First-principles data

ML TiS3/RuAl(110) by r2SCAN+rVV10 (remark: the sheet didn't stay whole) => unrelaxed work of separation W_sep 3.044 J/m^2, interlayer distance 2.061 angstrom, work function Φ of the contact 4.835 eV, change in E_vac after adding the 2D layer 0.050 eV